Crystal	Space group	System	Method	Remark	Result
C12H24MgO2	P-1, No. 2	holes in the valence band	HSE06 with spin–orbit coupling	The holes are so heavy that they may hop rather than move in bands, which the calculation assumes	300 K Seebeck coefficient when doped to 1e+18 carriers per cubic centimeter 690 μV/K; 300 K Seebeck coefficient when doped to 1e+19 carriers per cubic centimeter 491 μV/K; 300 K Seebeck coefficient when doped to 1e+20 carriers per cubic centimeter 291 μV/K; 300 K Seebeck coefficient when doped to 1e+21 carriers per cubic centimeter 68 μV/K
Sr2Zn3P2O14Te2	P21/c, No. 14	holes in the valence band	HSE06 with spin–orbit coupling	The holes are so heavy that they may hop rather than move in bands, which the calculation assumes	300 K Seebeck coefficient when doped to 1e+18 carriers per cubic centimeter 753 μV/K; 300 K Seebeck coefficient when doped to 1e+19 carriers per cubic centimeter 555 μV/K; 300 K Seebeck coefficient when doped to 1e+20 carriers per cubic centimeter 356 μV/K; 300 K Seebeck coefficient when doped to 1e+21 carriers per cubic centimeter 152 μV/K
InCdPS	R3m, No. 160	holes in the valence band	HSE06 with spin–orbit coupling	-	300 K Seebeck coefficient when doped to 1e+18 carriers per cubic centimeter 444 μV/K; 300 K Seebeck coefficient when doped to 1e+19 carriers per cubic centimeter 261 μV/K; 300 K Seebeck coefficient when doped to 1e+20 carriers per cubic centimeter 130 μV/K; 300 K Seebeck coefficient when doped to 1e+21 carriers per cubic centimeter 39 μV/K
NaGe3P3	Pmc21	holes	r²SCAN with spin–orbit coupling	-	300 K Seebeck coefficient when doped to 1e+18 carriers per cubic centimeter 592 μV/K; 300 K Seebeck coefficient when doped to 1e+19 carriers per cubic centimeter 395 μV/K; 300 K Seebeck coefficient when doped to 1e+20 carriers per cubic centimeter 204 μV/K; 300 K Seebeck coefficient when doped to 1e+21 carriers per cubic centimeter 52 μV/K
RhBiTeO6	P-31c, No. 163	conduction electrons	HSE06 with spin–orbit coupling	-	300 K Seebeck coefficient when doped to 1e+18 carriers per cubic centimeter -572 μV/K; 300 K Seebeck coefficient when doped to 1e+19 carriers per cubic centimeter -375 μV/K; 300 K Seebeck coefficient when doped to 1e+20 carriers per cubic centimeter -190 μV/K; 300 K Seebeck coefficient when doped to 1e+21 carriers per cubic centimeter -62 μV/K
CaBa2SeO6	Fm-3m, No. 225	holes in the valence band	r²SCAN with spin–orbit coupling	-	300 K Seebeck coefficient when doped to 1e+18 carriers per cubic centimeter 765 μV/K; 300 K Seebeck coefficient when doped to 1e+19 carriers per cubic centimeter 566 μV/K; 300 K Seebeck coefficient when doped to 1e+20 carriers per cubic centimeter 369 μV/K; 300 K Seebeck coefficient when doped to 1e+21 carriers per cubic centimeter 181 μV/K
Zn2Ba2Sb2O	P63/mmc, No. 194	holes in the valence band	r²SCAN with spin–orbit coupling	The undoped crystal's own electrons and holes change the coefficient by 10 μV/K or more up to 10¹⁹ per cm³ at 900 K, and the second set's often at heavier doping and lower temperature too. Those values hang on the gap, and on giving electrons and holes the same relaxation time. r2SCAN usually makes a gap too narrow. HSE06 gives these bands a gap of 0.85 eV	300 K Seebeck coefficient when doped to 1e+18 carriers per cubic centimeter 289 μV/K; 300 K Seebeck coefficient when doped to 1e+19 carriers per cubic centimeter 129 μV/K; 300 K Seebeck coefficient when doped to 1e+20 carriers per cubic centimeter 66 μV/K
EuGe2-type BaSi2	-	holes in the valence band	r²SCAN with spin–orbit coupling	The undoped crystal's own electrons and holes change the coefficient by 10 μV/K or more up to 10²¹ per cm³ at 300 K, up to 10²¹ at 600 K and up to 10²¹ at 900 K, and the second set's often at heavier doping and lower temperature too. Those values, of which some even have their sign reversed, hang on the overlap, and on giving electrons and holes the same relaxation time. r2SCAN can close a real gap. HSE06 gives these bands no gap	300 K Seebeck coefficient when doped to 1e+18 carriers per cubic centimeter -1 μV/K; 300 K Seebeck coefficient when doped to 1e+19 carriers per cubic centimeter -1 μV/K; 300 K Seebeck coefficient when doped to 1e+20 carriers per cubic centimeter -1 μV/K; 300 K Seebeck coefficient when doped to 1e+21 carriers per cubic centimeter 0 μV/K
AgBaP	P63/mmc, No. 194	holes in the valence band	HSE06 with spin–orbit coupling	-	300 K Seebeck coefficient when doped to 1e+18 carriers per cubic centimeter 386 μV/K; 300 K Seebeck coefficient when doped to 1e+19 carriers per cubic centimeter 199 μV/K; 300 K Seebeck coefficient when doped to 1e+20 carriers per cubic centimeter 62 μV/K
CdInAsS	R3m	electrons	r²SCAN with spin–orbit coupling	The undoped crystal's own electrons and holes change the coefficient by 10 μV/K or more up to 10¹⁸ per cm³ at 900 K, and the second set's often at heavier doping and lower temperature too. Those values hang on the gap, and on giving electrons and holes the same relaxation time. r2SCAN usually makes a gap too narrow. HSE06 gives these bands a gap of 0.80 eV	300 K Seebeck coefficient when doped to 1e+18 carriers per cubic centimeter -164 μV/K; 300 K Seebeck coefficient when doped to 1e+19 carriers per cubic centimeter -53 μV/K
Ba4YSbO8	Cmmm	electrons	r²SCAN with spin–orbit coupling	-	300 K Seebeck coefficient when doped to 1e+18 carriers per cubic centimeter -422 μV/K; 300 K Seebeck coefficient when doped to 1e+19 carriers per cubic centimeter -230 μV/K; 300 K Seebeck coefficient when doped to 1e+20 carriers per cubic centimeter -78 μV/K
Th2N2Te	I4/mmm, No. 139	conduction electrons	r²SCAN with spin–orbit coupling	-	300 K Seebeck coefficient when doped to 1e+18 carriers per cubic centimeter -693 μV/K; 300 K Seebeck coefficient when doped to 1e+19 carriers per cubic centimeter -496 μV/K; 300 K Seebeck coefficient when doped to 1e+20 carriers per cubic centimeter -301 μV/K; 300 K Seebeck coefficient when doped to 1e+21 carriers per cubic centimeter -130 μV/K